Computed values

Q: What does DFT-r2SCAN give for scheelite-type RbIO<sub>4</sub> (at T = 300 K)?
A: The κ<sub>lat</sub> (a axis) is 0.96 W/(m K), the lattice thermal conductivity along the b axis is 0.96 W/(m K) and the lattice thermal conductivity along [001] is 0.85 W/(m K).

Task: estimate the DFT-r2SCAN result for Ba<sub>2</sub>PN<sub>3</sub> (P-1, triclinic) (at T = 600 K).
Answer: κ<sub>lat</sub> (a axis) 0.89 W/(m K), lattice thermal conductivity along the b axis 1.1 W/(m K) and lattice thermal conductivity along [001] 1.1 W/(m K)

Q: What does DFT-r2SCAN give for Zn2InPN4 (Pmn21) (at 300 K)?
A: The κ<sub>ph</sub> is 29 W/(m K), the monoisotopic lattice thermal conductivity is 29 W/(m K), the phonon thermal conductivity κ<sub>ph</sub> in grains of size 100 nm is 8.3 W/(m K), the thermal diffusivity due to phonons is 12 mm²/s, the C<sub>V</sub>/V is 2.49 MJ/(m³ K) and the anharmonic phonon linewidth as a percentage of phonon frequency (weighted by heat capacity) is 0.91.

Task: estimate the DFT-r2SCAN result for CuCrHfS<sub>4</sub> (Imma, orthorhombic) (at T = 300 K).
Answer: κ<sub>lat</sub> (a axis) 7.1 W/(m K), lattice thermal conductivity along the b axis 7.5 W/(m K) and lattice thermal conductivity along [001] 5.8 W/(m K)

Task: estimate the r2SCAN+rVV10 result for Rb6O2Se (P31m) (at 300 K).
Answer: κ<sub>ph</sub> 0.73 W/(m K), monoisotopic lattice thermal conductivity 0.73 W/(m K), phonon thermal conductivity κ<sub>ph</sub> in grains of size 100 nm 0.62 W/(m K), thermal diffusivity due to phonons 0.55 mm²/s, C<sub>V</sub>/V 1.33 MJ/(m³ K) and anharmonic phonon linewidth as a percentage of phonon frequency (weighted by heat capacity) 7.3

Q: What does DFT-r2SCAN give for MgSiAsP (Cc, monoclinic) (at T = 600 K)?
A: The κ<sub>lat</sub> (a axis) is 8.2 W/(m K), the lattice thermal conductivity along the b axis is 7.3 W/(m K) and the lattice thermal conductivity along [001] is 7.9 W/(m K).

Task: estimate the DFT-r2SCAN result for Sr<sub>6</sub>Y<sub>2</sub>Al<sub>4</sub>O<sub>15</sub> (C2, monoclinic) (at T = 300 K).
Answer: κ<sub>lat</sub> (a axis) 1.2 W/(m K), lattice thermal conductivity along the b axis 1.0 W/(m K) and lattice thermal conductivity along [001] 1.1 W/(m K)

Q: What does DFT-r2SCAN give for rhombohedral YOF (R-3m, rhombohedral) (at T = 300 K)?
A: The κ<sub>lat</sub> (a axis) is 8.5 W/(m K), the lattice thermal conductivity along the b axis is 8.5 W/(m K) and the lattice thermal conductivity along [001] is 5.9 W/(m K).

Q: What does DFT-r2SCAN give for NaCaVO<sub>4</sub> (Cmcm, orthorhombic) (at T = 300 K)?
A: The κ<sub>lat</sub> (a axis) is 2.6 W/(m K), the lattice thermal conductivity along the b axis is 2.4 W/(m K) and the lattice thermal conductivity along [001] is 3.6 W/(m K).

Q: What does r2SCAN+U give for Fe(SeO<sub>4</sub>)F (C2/c, monoclinic) (at T = 600 K)?
A: The κ<sub>lat</sub> (a axis) is 2.5 W/(m K), the lattice thermal conductivity along the b axis is 1.2 W/(m K) and the lattice thermal conductivity along [001] is 2.3 W/(m K).

Task: estimate the DFT-r2SCAN result for Ba3Ti2O7 (Fmm2) (at 300 K).
Answer: κ<sub>ph</sub> 4.1 W/(m K), monoisotopic lattice thermal conductivity 4.1 W/(m K), phonon thermal conductivity κ<sub>ph</sub> in grains of size 100 nm 2.9 W/(m K), thermal diffusivity due to phonons 1.7 mm²/s, C<sub>V</sub>/V 2.37 MJ/(m³ K) and anharmonic phonon linewidth as a percentage of phonon frequency (weighted by heat capacity) 3.7

Task: estimate the DFT-r2SCAN result for ZnInRhO<sub>4</sub> (Imma, orthorhombic) (at T = 600 K).
Answer: κ<sub>lat</sub> (a axis) 11 W/(m K), lattice thermal conductivity along the b axis 9.0 W/(m K) and lattice thermal conductivity along [001] 9.1 W/(m K)